We ran DFT-r2SCAN on orthorhombic PbN3Br (Pnma, orthorhombic) and found that its mean atomic volume is 19.1 Å³/atom. When Sr2Au3InGe4 (P-4m2) is calculated with DFT-r2SCAN, the Young's modulus E is 63.5 GPa, the Poisson's ratio σ is 0.36, the D<sub>calc</sub> is 8.79 g/cc, the bulk modulus is 74.1 GPa and the Pugh's ratio B/G is 3.19. We ran DFT-r2SCAN on Ca<sub>8</sub>N<sub>4</sub>Se (F-43m) (T/K = 300) and found that its phonon frequency at which cumulative κ<sub>lat</sub> reaches 50% of the total is 35 cm^-1 and its phonon frequency at which cumulative κ<sub>lat</sub> reaches 90% of the total is 127 cm^-1. We ran DFT-HSE06 on Gd<sub>5</sub>O<sub>4</sub>(TeO<sub>3</sub>)<sub>2</sub>Cl<sub>3</sub> (C2/m) and found that its theoretical minimum vertical gap between the valence and conduction bands is 4.98 eV and its theoretical band gap including spin-orbit coupling is 4.79 eV. We ran DFT (LDA) on intermetallic Mn<sub>3</sub>Pd<sub>4</sub>In (I4/mmm) (under 8 GPa) (remark: not the ground state) and found that its mean atomic volume is 13.8 Å³/atom. When intermetallic TaCoRhGa (F-43m) is calculated with DFT-r2SCAN, the ε″ (interband, 3 eV) is 20 and the ε″ (interband, 5 eV) is 12. We ran r2SCAN+rVV10 on intermetallic CaRhBi<sub>2</sub> (Cmcm) and found that its volume-specific absorption cross-section σ<sub>abs</sub>/V of a small sphere in H₂O (400–700 nm) is 15 μm²/μm³ and its volume-specific absorption cross-section σ<sub>abs</sub>/V of a small sphere in H₂O (700–1350 nm) is 6.7 μm²/μm³. When the cesium thallium beryllium bromide CsTlBeBr<sub>4</sub> (P2<sub>1</sub>/m) is calculated with r2SCAN+rVV10, the conduction-band effective mass at 3° from the a axis is 0.44 m_0, the electron m* (∥ b) is 0.46 m_0 and the electron mass 3° off the ab-plane normal is 2.1 m_0. When ZrTi2Ru3 (P4/mmm) is calculated with DFT-r2SCAN, the frequency of the lowest Γ-point optical mode (negative values denote imaginary frequencies) is 100.8 cm^-1. We ran DFT-r2SCAN on the scandium hafnium nitride Sc<sub>5</sub>HfN<sub>4</sub> (C2/m) (remark: metallic, and in good metals electrons carry most of the heat) and found that its electronic part of the thermal conductivity at 300 K derived from the electrical resistivity via the W–F law is 21 W/m·K, its Pugh's ratio B/G is 1.40, its longitudinal sound velocity is 7.38 km/s, its v<sub>t</sub> is 4.47 km/s, its mean sound velocity v<sub>m</sub> is 4.94 km/s, its Debye temperature T<sub>D</sub> is 610 K and its minimum lattice thermal conductivity κ<sub>min</sub> is 1.6 W/m·K. We ran DFT-r2SCAN on the titanium tantalum carbide TiTaC<sub>2</sub> (R-3m) and found that its bulk modulus B<sub>0</sub> is 298 GPa. When intermetallic Ag<sub>6</sub>AuIn (P-6m2) is calculated with DFT-r2SCAN, the magnetic moment is 0.00 μ_B/atom. We ran DFT-r2SCAN on intermetallic La<sub>2</sub>IrGa<sub>2</sub> (C2/m) and found that its electronic density of states at the Fermi level N(E<sub>F</sub>) is 0.80 per eV per atom. We ran r2SCAN+rVV10 on C<sub>5</sub>H<sub>11</sub>NO (Fdd2) and found that its nitrogen 2p occupation number per atom is 3.8 and its VBM-referenced center of mass of the occupied N 2p partial DOS is -4.15 eV. When the cadmium zinc ruthenium selenide Cd<sub>3</sub>Zn<sub>12</sub>RuSe<sub>16</sub> (I-42m) is calculated with r2SCANh, the D<sub>calc</sub> is 5.41 g/cc and the energy above the convex hull of competing phases is 80 meV/atom. When the magnesium iron indium oxide MgFeInO<sub>4</sub> (Imma) is calculated with r2SCAN+U, the electron mass parallel to the a-axis is 10 m_0 and the electron m* (∥ b) is 12 m_0. When C2/c SrAl4O7(001) on I-43d Th3Sb4(110) is calculated with r2SCAN+rVV10, the shortest interatomic distance across the interface is 2.16 angstrom and the interfacial dipole is -0.722 eV. We ran DFT-PBEsol on BaYS<sub>2</sub>F (P4/mmm) and found that its electron effective mass is 0.35 m_0. When a film with its surfaces parallel to the (111) planes of Cs2ThI6 (about 14 Å thick (on the ordered crystal's own axes), with Br for the outermost I) is calculated with DFT-r2SCAN, the conduction band minimum below the vacuum level is 2.31 eV. We ran r2SCAN+rVV10 on Cs3Pu3SbSe8 (R-3m) and found that its cesium 5p occupation number per atom is 6.0, its E<sub>F</sub>-referenced center of mass of the occupied Cs 5p partial DOS is -9.07 eV, its plutonium 6d occupation number per atom is 2.1, its plutonium 5f occupation number per atom is 5.2, its E<sub>F</sub>-referenced center of mass of the occupied Pu 5f partial DOS is -1.25 eV and its antimony 5s occupation number per atom is 1.9. When AgInSeS (Cc) (at 300 K) is calculated with r2SCAN+rVV10, the cubic anharmonicity of the forces at classical thermal amplitudes as a percentage of the harmonic term is 23, the Γ<sub>4ph</sub> as a percentage of Γ<sub>total</sub> for heat-carrying phonons is 40 and the tunnelling contribution as a percentage of thermal conductivity is 23. When La<sub>4</sub>Ge<sub>2</sub>SeS (P2/m) is calculated with r2SCAN+rVV10, the theoretical electronic band gap is 0.00 eV. When a Pm substitutional on K in K<sub>2</sub>GeAs<sub>2</sub> (Ibam) (in the growth regime where the defect forms most readily) is calculated with r2SCAN+rVV10 with HSE06 band edges, the formation energy with the Fermi level at midgap is 2.74 eV. When the lanthanum cobalt nickel arsenide LaCoNiAs<sub>2</sub> (I-4m2) is calculated with r2SCAN with spin–orbit coupling, the μ<sub>orb</sub> of Co (spins ∥ c) is 0.064 μ_B, the μ<sub>orb</sub> of Ni (spins ∥ c) is 0.027 μ_B, the cobalt orbital moment m<sub>orb</sub> for S ∥ a is 0.065 μ_B and the nickel orbital moment m<sub>orb</sub> for S ∥ a is 0.015 μ_B.